DFT results

According to PET-OMat-S (machine-learned potential), Cd3HgTe4 (cadmium mercury telluride) (Cm) has a unit cell volume of 584.3 Å³ and a number of atoms in the cell of 16.
At the r2SCAN meta-GGA level, intermetallic Mg2FeIr2 (P4/nmm) shows a volume of the unit cell (Z = 2) of 148.9 Å³ and a volume per atom of 14.89 Å³.
According to r2SCAN meta-GGA, Rh2LaB2N (I4/mmm) has a cell volume V of 151.0 Å³ and a number of formula units Z of 2.
According to r2SCAN meta-GGA, TiN (titanium nitride) has a volume of the unit cell (8 atoms) of 76.21 Å³.
According to r2SCAN meta-GGA, CuHf32C28S8 (P3m1) has a volume of the unit cell (Z = 1) of 963.2 Å³.
At the rigid-ion Morse (force field) level, MgO (F-43m) shows a unit-cell volume of 97.00 Å³, a number of atoms in the cell of 8 and a volume per atom of 12.13 Å³.
At the r2SCAN meta-GGA level, ScYTe2Se2 (C2/c) shows a unit cell volume (Z = 4) of 673.0 Å³.
At the r2SCAN meta-GGA level, Ga5AlAs4Sb2 (P3m1) shows a volume of the unit cell of 297.3 Å³ and a number of formula units Z of 1.
According to LAK, CsBi4Te6 (cesium bismuth telluride) (C2/m) has a unit cell volume (88 atoms) of 3633 Å³.
At the WC level, intermetallic CuAl8 (I4/mmm) shows a volume of the unit cell of 280.8 Å³ and a number of formula units Z of 2.
According to r²SCAN+U, CoF2 (cobalt fluoride) (P3221) has a volume of the unit cell (9 atoms) of 121.7 Å³.
At the r2SCAN meta-GGA level, Li3Nb2O6 (lithium niobium oxide) (R32) shows a volume of the unit cell (hexagonal axes, 33 atoms) of 324.7 Å³.
At the MACE-MPA-0 (machine-learned potential) level, defect chalcopyrite cadmium gallium telluride (I-4) shows a volume of the conventional unit cell (14 atoms) of 473.6 Å³.
At the WC level, Cd4ZnSeTe4 (R3m) shows a unit cell volume (hexagonal axes) of 941.1 Å³ and a number of atoms in the cell of 30.
According to r2SCAN meta-GGA, MgSc6N7 (magnesium scandium nitride) (R-3) has a cell volume V (hexagonal axes) of 473.8 Å³ and a number of atoms in the cell of 42.
At the rVV10 level, C18H10Cl2P2 (P21/c) shows a conventional cell volume of 759.8 Å³ and a number of formula units Z of 2.